Computed values

According to r2SCAN meta-GGA, hexagonal Zr4InCdC2 (P-6m2, No. 187) has a unit cell volume (Z = 1) of 147.3 Å³ and a volume per atom of 18.42 Å³.
According to r2SCAN meta-GGA, monoclinic TlSbTeSe (P2_1/c, No. 14) has a cell volume of 518.4 Å³ and a number of atoms in the cell of 16.
According to DFT (PBEsol), wurtzite SnC (P6_3mc, No. 186) has a volume of the unit cell (4 atoms) of 63.63 Å³ and a volume per atom of 15.91 Å³.
At the r2SCAN meta-GGA level, hexagonal Ba6EuCl2F12 (P-6, No. 174) shows a unit-cell volume of 398.6 Å³, a number of atoms in the cell of 21 and a volume per atom of 18.98 Å³.
At the MS2 level, orthorhombic SnSi3 (Cmcm, No. 63) shows a unit cell volume of 373.5 Å³, a number of atoms in the cell of 16 and a volume per atom of 23.34 Å³.
According to RPBE, tetragonal TiInN2 (P4/mmm, No. 123) has a conventional cell volume of 47.50 Å³ and a number of formula units Z of 1.
According to DFT-LDA, trigonal Al2B2P3As (P3m1, No. 156) has a unit-cell volume of 127.0 Å³ and a number of atoms in the cell of 8.
According to PET-MAD-S 1.6 (machine-learned potential), monoclinic CaSrF2 (C2/m, No. 12) has a cell volume of 174.5 Å³ and a number of formula units Z of 2.
At the DFT (PBEsol) level, hexagonal BP (P6_3/mmc, No. 194) shows a unit cell volume of 40.44 Å³ and a number of atoms in the cell of 4.
According to PBE+D3(BJ), trigonal MoReS2Se2 (P3m1, No. 156) has a cell volume of 108.3 Å³ and a number of atoms in the cell of 6.
According to r2SCAN meta-GGA, rhombohedral Ge5SSe3Te (R3m, No. 160) has a volume of the unit cell (hexagonal axes) of 720.9 Å³ and a number of atoms in the cell of 30.
At the r2SCAN meta-GGA level, tetragonal W7Mo2Ge (P4/nmm, No. 129) shows a conventional cell volume (20 atoms) of 314.2 Å³ and a volume per atom of 15.71 Å³.
According to r2SCAN meta-GGA, hexagonal Be5NiN3 (P-6m2, No. 187) has a unit cell volume (Z = 1) of 67.05 Å³ and a volume per atom of 7.450 Å³.
According to r²SCAN+SOC, orthorhombic Nb2TaVGe2 (Immm, No. 71) has a conventional cell volume of 194.7 Å³, a number of atoms in the cell of 12 and a volume per atom of 16.22 Å³.
According to r²SCAN+U, tetragonal Li2CePuF8 (I-4, No. 82) has a unit-cell volume (Z = 2) of 319.9 Å³ and a volume per atom of 13.33 Å³.
According to r²SCAN+rVV10, cubic In3GaSb4 (P-43m, No. 215) has a cell volume V of 264.3 Å³, a number of atoms in the cell of 8 and a volume per atom of 33.04 Å³.
At the r2SCAN meta-GGA level, Pd6Tl2H (Fm-3m) shows a unit cell volume (36 atoms) of 538.2 Å³.
According to DFT (PBE), ilmenite CdSnO3 (R-3) has a volume of the conventional unit cell (hexagonal axes) of 414.0 Å³, a number of atoms in the cell of 30 and a volume per atom of 13.80 Å³.
According to optB86b-vdW, monoclinic CuF2 (P21/c) has a conventional cell volume of 70.56 Å³ and a number of formula units Z of 2.
According to DFT (PBEsol), rhombohedral Li7VO6 (R3, No. 146) has a volume of the unit cell (hexagonal axes) of 358.3 Å³, a number of formula units Z of 3 and a volume per atom of 8.532 Å³.
At the DFT (PBEsol) level, rhombohedral ZnCd3O8 (R-3, No. 148) shows a volume of the conventional unit cell (hexagonal axes) of 421.8 Å³ and a number of formula units Z of 3.
At the DFT (PBEsol) level, CaPdPtGe2 (I-4m2) shows a conventional cell volume of 184.5 Å³ and a number of formula units Z of 2.
At the DFT (PBEsol) level, monoclinic Cd4Se2STe (Pm, No. 6) shows a unit cell volume of 229.1 Å³ and a number of atoms in the cell of 8.
According to r2SCAN meta-GGA, orthorhombic CdIn4Sb4S (Imm2, No. 44) has a cell volume V (20 atoms) of 662.6 Å³.
According to r2SCAN meta-GGA, LaYSe3 (Pnma) has a unit cell volume (20 atoms) of 571.3 Å³ and a volume per atom of 28.56 Å³.
According to SevenNet-0 (machine-learned potential), C16 Zr2Fe has a cell volume V (Z = 4) of 225.7 Å³.
At the r²SCAN+rVV10 level, Y2RuO5(O2) (P-1) shows a unit cell volume (40 atoms) of 493.6 Å³.
According to r²SCAN+rVV10, cubic Ca3CdSe4 (Pm-3m, No. 221) has a unit cell volume of 200.3 Å³, a number of atoms in the cell of 8 and a volume per atom of 25.04 Å³.
According to r2SCAN meta-GGA, NdMg5Ni (Cmcm) has a conventional cell volume (28 atoms) of 612.1 Å³.
At the HSEsol level, cubic Mg3HgTe4 (P-43m, No. 215) shows a unit cell volume of 266.2 Å³ and a number of formula units Z of 1.
According to r2SCAN meta-GGA, trigonal MgCrAs2 (P-3m1, No. 164) has a unit cell volume (4 atoms) of 73.80 Å³ and a volume per atom of 18.45 Å³.
According to HSE06 hybrid DFT, tetragonal Li4ZrS4 (I-42m, No. 121) has a cell volume of 396.4 Å³ and a number of formula units Z of 2.